Compound	Symmetry	Case	Method	Remark	Result
marcasite FeTe₂	-	F replacing Te (FTe), growth conditions most conducive to defect formation	r2SCAN with HSE06 band edges	further charges may be stable	defect formation energy with E_F halfway between the VBM and CBM 2.57 eV
Ca₈Ag₂In	Cm, No. 8	-	r2SCAN meta-GGA	-	partial DOS of Ca 3d states at E_F per eV and Ca atom 0.70; partial DOS of Ag 4d states at E_F per eV and Ag atom 0.026; partial DOS of In 5s states at E_F per eV and In atom 0.015; partial DOS of In 5p states at E_F per eV and In atom 0.68
CsCeS2F	P21/m	-	r2SCAN+rVV10	-	electric field gradient (EFG) V_zz at fluorine nuclei 1.78 ×10²¹ V/m²; η_Q(F) 0.18
CaRu2SiAs	I4mm	-	r2SCAN meta-GGA	-	electric field gradient (EFG) V_zz at calcium nuclei -2.95 ×10²¹ V/m²; η_Q(Ca) 0.00; unsigned quadrupole coupling constant (QCC) of Ca 2.91 MHz; highest pure quadrupole resonance frequency of calcium 0.624 MHz; electric field gradient (EFG) V_zz at ruthenium nuclei 4.48 ×10²¹ V/m²; η_Q(Ru) 0.74
ZrCuGe	I4/mmm, No. 139	-	PET-OMat-S (machine-learned potential)	without LO-TO splitting	highest Γ-point phonon frequency 245 cm⁻¹
Mn₂Au₃Zn	Cmmm, No. 65	-	r2SCAN meta-GGA	-	partial DOS of Mn 3d states at E_F per eV and Mn atom 0.31; partial DOS of Au 5d states at E_F per eV and Au atom 0.060; partial DOS of Zn 3d states at E_F per eV and Zn atom 0.005
melt-quenched amorphous Ta–O (28.6 at.% Ta and 71.4 at.% O)	-	C replacing Ta (CTa)	HSE06 hybrid DFT	this method missed its lab check; a learned potential made the glass; only 3 of 6 sites gave a value	1σ site-to-site variation in the vertical trap level above E_V, charge state change 0 to -1 0.82 eV; 1σ site-to-site variation in the vertical trap level above E_V, charge state change -3 to -2 0.57 eV
PuTe₂	P4/nmm, No. 129	-	r2SCAN+rVV10	-	occupied Te 5p band centre relative to E_F -3.14 eV
Y₂Rh₃In₅	Cmc2₁, No. 36	-	r2SCAN meta-GGA	-	r2SCAN plasma frequency 3.05 eV; r2SCAN resistivity of a square wire of width 8 nm at 300 K 40.1 μΩ cm; phonon-limited resistivity at 77 K from the Ziman formula (r2SCAN) 13.18 μΩ cm; electron transport lifetime τ_tr at 300 K (Drude model, r2SCAN) 8.2 fs; phonon-limited temperature coefficient of resistivity α (r2SCAN, 300 K) 0.345 % per K; ratio of the resistivity along the least conductive direction to that along the most conductive 5.50
Ni(VO)₂(PO₄)₂	P2₁/c, No. 14	-	HSE06 hybrid DFT	-	maximum absolute local magnetic moment on Ni (atomic-sphere integration) 1.72 μ_B; maximum absolute local magnetic moment on V (atomic-sphere integration) 0.74 μ_B
Sn₄TeS₃	Pm, No. 6	-	r2SCAN+rVV10 shifted to the HSE06 gap	-	calculated absorption onset energy minus bandgap 0.43 eV; energy at which direct absorption first reaches 10 per micrometre 1.81 eV; linear absorption coefficient (direct transitions, 589 nm) 43 per μm; ideal solar cell efficiency η (thickness L = 0.5 μm, direct absorption) 17.1 %
C18H16ClNO	P21	-	r2SCAN+rVV10	-	density-of-states mass of conduction electrons 2.9 m₀; N_c at 300 K 1.2e+20 per cm³; energy of the next conduction band above the lowest one 0.17 eV; effective hole mass 37 m₀; density of states effective mass of holes 19 m₀; VB effective density of states at 300 K 2.1e+21 per cm³